Computed values

crystal	space group	case	functional	remark	result
carbon	Fd-3m	Mg<sub>i</sub> defect	DD-RSH-CAM	further charges may be stable	zero-phonon line for electron capture in charge state +2 3.08 eV; relaxation energy E<sub>rel</sub> (electron capture, initial charge +2) 1.39 eV; average vibrational quantum for electron capture by a centre of charge +2 45 meV; lower bound on the electron–phonon coupling strength (Huang–Rhys S) for electron capture at defect charge +2 30.8; classical electron capture barrier for charge state +2 0.52 eV; PL band maximum ħω_max for radiative capture of a CBM electron in charge state +2 1.69 eV
Fe<sub>2</sub>MnI<sub>6</sub>Br<sub>2</sub>	P-3	-	r2SCAN+U+rVV10	-	energy above the hull (EAH) 137 meV per atom; density ρ 4.20 g/cm3; heat of formation with spin-orbit effects included -0.432 eV atom⁻¹